Calculated properties

crystal & symmetry & functional & result \\
\hline
FePdF$_{6}$ & R$\bar{3}$ & r²SCAN+U & conventional cell volume (hexagonal axes) 302.6 Å³; number of atoms in the cell 24 \\
AgSb & P$\bar{1}$ & r²SCAN & unit cell volume 96.28 Å³; number of formula units Z 2; volume per atom 24.07 Å³ \\
MgGaAsPo & R3m & r²SCAN & volume of the conventional unit cell (hexagonal axes, 12 atoms) 348.1 Å³ \\
Na3Ba4SiO & I4/mcm & r²SCAN+rVV10 & unit cell volume (36 atoms) 1418 Å³; volume per atom 39.39 Å³ \\
Al$_{3}$BC$_{3}$ & P6$_{3}$/mmc & HSE06+D3 & conventional cell volume (Z = 2) 155.1 Å³ \\
Rb$_{2}$SF$_{6}$ & Fm$\bar{3}$m & r²SCAN+rVV10 & volume of the unit cell (36 atoms) 592.9 Å³ \\
KNaCs2Se2 & P4mm & HSE & unit cell volume (6 atoms) 247.4 Å³ \\
HgGa2S4 & Fmm2 & r²SCAN & volume of the conventional unit cell 634.2 Å³; number of formula units Z 4; volume per atom 22.65 Å³ \\
MnThBr6 & R3 & r²SCAN+U+rVV10 & cell volume V (hexagonal axes, Z = 3) 793.9 Å³ \\
rock-salt strontium telluride & Fm$\bar{3}$m & PBE+D3 & cell volume V (8 atoms) 294.4 Å³ \\
BaZrN$_{2}$ & P4/nmm & r²SCAN & cell volume (Z = 2) 146.1 Å³ \\
Hf2InN & P63/mmc & mBEEF & unit-cell volume 130.7 Å³; number of formula units Z 2; volume per atom 16.34 Å³ \\